In2CCl2 in P-3m1
functional: PET-MAD-S 1.6 (machine-learned potential)
GH: 17.51 GPa
Hill-averaged Young's modulus: 44.11 GPa
elastic modulus C11: 127.3 GPa
elastic modulus C12: 37.50 GPa
elastic modulus C13: 4.86 GPa
elastic modulus C33: 23.35 GPa

Pm-3m RuAl(111) on P-3m1 CaZn2P2(0001)
functional: r2SCAN+rVV10
remark: this method failed a lab check: work of separation
W_sep: 3.41 J/m2